{"compound": "tetragonal Nb4VBe2Si", "space_group": "I4/mcm, #140", "method": "DFT (r2SCAN)", "formation energy from the elements [eV atom⁻¹]": -0.36}